Computed values

According to rVV10, WReS4 (P-1) has a unit cell volume (Z = 2) of 230.0 Å³.
At the rigid-ion Morse (force field) level, strontium zirconate (Imma) shows a unit cell volume of 282.0 Å³, a number of formula units Z of 4 and a volume per atom of 14.10 Å³.
At the DFT-r2SCAN level, PbZnF4 (I41/a) shows a unit-cell volume (24 atoms) of 358.1 Å³.
At the DFT-r2SCAN level, In6N5P (Cm) shows a volume of the unit cell of 410.0 Å³ and a number of formula units Z of 2.
According to DFT-HSE06, NaLiPbGeCl6 (R3) has a unit-cell volume (hexagonal axes, Z = 3) of 861.4 Å³.
At the DFT-r2SCAN level, Ba3Sc2Cr2As2O5 (I4/mmm) shows a unit-cell volume (28 atoms) of 502.6 Å³.
At the PET-OMat-S (machine-learned potential) level, lithium uranium oxide (Li4UO5) (I4/m) shows a volume of the unit cell (Z = 2) of 203.9 Å³.
According to DFT (LDA), the Sr-Pb compound SrPb2 (P-3m1) has a volume of the unit cell (3 atoms) of 97.80 Å³.
At the r2SCAN+D3(BJ) level, the La-Rh-Zn compound LaRh2Zn5 (Immm) shows a cell volume V (Z = 2) of 272.0 Å³.
According to OFR2, silver zinc gallium selenide (AgZnGaSe3) (Cm) has a volume of the conventional unit cell of 283.7 Å³ and a number of formula units Z of 2.
At the DFT-PBEsol level, the Pd-Fe-Co-Ni compound PdFe2CoNi (P4mm) shows a conventional cell volume of 117.4 Å³, a number of atoms in the cell of 10 and a volume per atom of 11.74 Å³.
According to DFT-r2SCAN, the Co-Al compound Co15Al13 (R-3) has a unit cell volume (hexagonal axes) of 954.2 Å³, a number of formula units Z of 3 and a volume per atom of 11.36 Å³.
According to r2SCAN+rVV10, strontium indium nitride (Sr2InN) (Pm) has a unit cell volume of 421.3 Å³, a number of formula units Z of 4 and a volume per atom of 26.33 Å³.
According to r2SCAN+rVV10, LiBeP (P4/nmm) has a cell volume V (Z = 2) of 77.64 Å³.
According to DFT-PBE, lutetium gallium aluminum oxide (Lu2GaAlO6) (Cm) has a unit cell volume of 240.4 Å³ and a number of formula units Z of 2.
At the rev-vdW-DF2 level, SbScSeTe2 (R3m) shows a conventional cell volume (hexagonal axes, 15 atoms) of 430.4 Å³.
According to DFT-r2SCAN, Cu2CoSnS4 (Fmm2) has a volume of the unit cell of 618.9 Å³, a number of formula units Z of 4 and a volume per atom of 19.34 Å³.
According to DFT-PBEsol, ordered Ba0.5Sr0.5Sc2S2Se2 (C222) has a volume of the conventional unit cell (28 atoms) of 774.5 Å³.
At the DFT-PBE level, alpha-cristobalite silica shows a cell volume V of 182.2 Å³ and a number of formula units Z of 4.
At the rVV10 level, titanium tin sulfide (TiSn2S6) (P-31m) shows a volume of the conventional unit cell (9 atoms) of 202.6 Å³.
According to DFT-PBE, BaGeN2 (Cmce) has a volume of the unit cell (Z = 8) of 543.0 Å³.
At the BEEF-vdW level, RuSn (P213) shows a volume of the conventional unit cell of 141.8 Å³, a number of atoms in the cell of 8 and a volume per atom of 17.73 Å³.
At the r2SCAN+SOC level, the W-Rh compound W4Rh (I4/m) shows a unit cell volume of 156.1 Å³, a number of atoms in the cell of 10 and a volume per atom of 15.61 Å³.
At the PET-OMat-S (machine-learned potential) level, SrCdAlSi2 (P3m1) shows a unit cell volume (5 atoms) of 122.3 Å³.
At the DFT-r2SCAN level, the Zr-Nb-Mn compound ZrNb2Mn (P4/mmm) shows a cell volume (Z = 1) of 69.39 Å³.
According to DFT-HSE06, tin vanadium oxide (SnVO4) (Cmmm) has a conventional cell volume (12 atoms) of 129.7 Å³ and a volume per atom of 10.81 Å³.
At the DFT-r2SCAN level, Ti3Pt3GeSi2 (Imm2) shows a conventional cell volume of 307.5 Å³, a number of formula units Z of 2 and a volume per atom of 17.08 Å³.
According to DFT-HSE06, Cu2ZnGeTeSe3 (P1) has a volume of the unit cell of 187.4 Å³ and a number of atoms in the cell of 8.
According to r2SCAN+D3(BJ)-ATM, C6H5ClN2 (P-1) has a unit-cell volume of 319.2 Å³, a number of atoms in the cell of 28 and a volume per atom of 11.40 Å³.
At the DFT-PBEsol level, breithauptite (nickel antimonide) (P63/mmc) shows a cell volume of 67.32 Å³ and a number of formula units Z of 2.
According to DFT-PBEsol, AgF (P63/mmc) has a cell volume (4 atoms) of 54.48 Å³.
According to r2SCAN+rVV10, CoSI (C2/m) has a volume of the conventional unit cell (12 atoms) of 261.5 Å³.